Computed values

formula	space group	method	wavelength at the reflectance minimum [nm]	R at the reflectance dip [%]
tetragonal Al₂Rh₄MgSc	P4/mmm	DFT (r2SCAN)	460	37
hexagonal Pb₃Zr₅Si	P6₃/mcm	DFT (r2SCAN)	430	44
tetragonal AgMgSrGe₂	I4̄m2	DFT (r2SCAN)	410	39
orthorhombic GaIn₂Ni₂	Immm	DFT (r2SCAN)	470	46
Cu3AsS4	P-43m	DFT (r2SCAN)	470	24
Ca6Bi2ON	Fm-3m	DFT (r2SCAN)	710	11
cubic GaRuNiSc	F4̄3m	DFT (r2SCAN)	540	42
Ti5Fe4Cu	P4/mmm	DFT (r2SCAN)	510	50
Na2Pt3In	R-3m	DFT (r2SCAN)	440	53
orthorhombic ScY	Pmma	DFT (r2SCAN)	730	50
tetragonal ordered YPt₂In₀.₅Al₁.₅	P4̄m2	DFT (r2SCAN)	440	33
orthorhombic Ga₂In₂Pd₃	Immm	DFT (r2SCAN)	420	46
tetragonal Al₂CuPdIr₂Ti₂	P4̄m2	DFT (r2SCAN)	440	38
HfZrGe	P-62m	DFT (r2SCAN)	410	36
ZnAlB	P-3m1	DFT (r2SCAN)	580	71
tetragonal Rh₅TiSi	P4/mmm	DFT (r2SCAN)	600	53
Ni2Sn5	C2/c	DFT (r2SCAN)	460	65
tetragonal Mn₂Ce₂RaO₇	I4/mmm	r2SCAN+U	600	8
tetragonal Au₂PtSc	I4̄m2	DFT (r2SCAN)	440	50
tetragonal ordered Ba₀.₅Ca₀.₅Mg	P4/mmm	DFT (r2SCAN)	410	52
Ba2Pt4ZnSb3	P-4m2	DFT (r2SCAN)	710	50
cubic Li₁₅Si₄	I4̄3d	DFT (r2SCAN)	420	35
tetragonal Al₆AgBa	P4/mmm	DFT (r2SCAN)	750	48
tetragonal CuIrSc₂	P4/mmm	DFT (r2SCAN)	460	36
hexagonal Rh₃YGe₂	P6₃/mmc	DFT (r2SCAN)	450	43
Re6RhPt	P-6m2	DFT (r2SCAN)	570	52
Sr2Pd6P3	P-62m	DFT (r2SCAN)	480	48
rhombohedral Co₃Mn₃Si₂	R3m	DFT (r2SCAN)	460	45
V3Mo2Pd	P4/mmm	DFT (r2SCAN)	440	56
cubic Rh₄YBa	F4̄3m	DFT (r2SCAN)	480	47
tetragonal ordered Zr₃In₀.₅Al₀.₅	P4/mmm	DFT (r2SCAN)	640	54
hexagonal ZnNiAc	P6̄m2	DFT (r2SCAN)	530	62